{"formula": "BaCuCl3", "sg": "P2_1/c", "xc": "r²SCAN+rVV10", "barium electric field gradient (Vzz) [×10²¹ V/m²]": 5.60, "(Vxx − Vyy)/Vzz at the Ba site": 0.33, "magnitude of the Ba quadrupole coupling constant [MHz]": 32.0, "Ba NQR frequency ν_NQR (highest line) [MHz]": 16.3, "copper electric field gradient (Vzz) [×10²¹ V/m²]": 10.5, "(Vxx − Vyy)/Vzz at the Cu site": 0.08}